DFT (r2SCAN) gives Ag3Ga2FeSeS5 in P1, triclinic a unit cell volume (24 atoms) of 525.3 Å³. WC predicts that CaHgF2I2 in R-3m, rhombohedral has a cell volume (hexagonal axes) of 445.3 Å³ and a number of formula units Z of 3.